compound; space group; system; functional; Sommerfeld parameter γ [mJ/(mol K²)]
SrVSb2; No. 166; -; PBEsol+DMFT; 61.04
BaNiPdP4; I-4m2; -0.5% uniaxial strain along [100]; PBEsol+DMFT; 5.551
Ti4CoZn3(110) surface; No. 123; 4.3 Å film; PBEsol+DMFT; 84.16
CoNiRu2Cu3; No. 44; -; PBEsol+DMFT; 35.238
Hf4Co2Cu; No. 166; -; PBEsol+DMFT; 19.145
PtCoNi2Al4; No. 38; -; PBEsol+DMFT; 11.672
RhNi; No. 123; -; PBEsol+DMFT; 9.898
RuCo2Rh6; No. 71; -; PBEsol+DMFT; 36.900